Simulation summary

compound	space group	system	theory	remark	result
PbSnTa2S4	P3m1, No. 156	-	r²SCAN+rVV10	-	energy of formation -0.9 eV/atom
AgAlGe2O6	C2/c, No. 15	-	DFT-r2SCAN	-	energy above hull 75 meV/atom; cohesive energy 5.02 eV/atom; density 4.54 g/cm³
SrZrTeO6	P-31c, No. 163	-	DFT-r2SCAN	-	bulk modulus 95 GPa
Ba2Cr3As2O2	I4/mmm, No. 139	(001) slab, top layer half a plane of Ba, then CrO2 and, on the other side, top layer half a plane of Ba, then As	DFT-r2SCAN	-	mean surface energy 1.00 J/m²; mean tensile surface stress averaged over directions 0.7 N/m
HgGa4P4Se	R3m	holes	HSE06 + spin-orbit coupling	-	highest power factor over relaxation time (with a coefficient of at least 100 microvolt per K, 300 K) 2.6 ×10¹⁰ W/(m K² s); highest power factor over relaxation time (with a coefficient of at least 100 microvolt per K, 600 K) 7.2 ×10¹⁰ W/(m K² s)
RbTlIn2I6	R3, No. 146	-	r²SCAN+rVV10	-	energy above hull 54 meV/atom; cohesive energy 2.52 eV/atom; density 4.93 g/cm³; formation energy with spin-orbit coupling -0.778 eV/atom
C12H10N2Te2	P1, No. 1	-	DFT (LDA)	doubtful	hole mass (harmonic mean over directions) 6.328 m_e
YCoRu2Ga4	R-3m, No. 166	-	DFT-r2SCAN	-	bulk modulus 125 GPa
Cs2YMg3F12	R-3m, No. 166	-	DFT-r2SCAN	-	calculated whole band gap of the insulating spin 7.90 eV
Zr9VO20	P1	-	DFT-HSE06	-	density 5.71 g/cm³; energy above competing phases 50 meV/atom
xenotime-type scandium phosphate	-	-	DFT-r2SCAN	-	bulk over shear modulus 1.94; longitudinal sound speed 8.85 km/s; transverse sound speed 4.89 km/s; mean sound speed 5.45 km/s; Debye temperature 741 K; minimum lattice thermal conductivity 2.2 W/(m K)
Ni2SnSe3	P-3m1, No. 164	-	DFT-r2SCAN	-	shear modulus 33.0 GPa; Young's modulus 84.0 GPa; Poisson ratio 0.27; density 6.79 g/cm³; hydrostatic bulk modulus 60.5 GPa; universal anisotropy index 0.64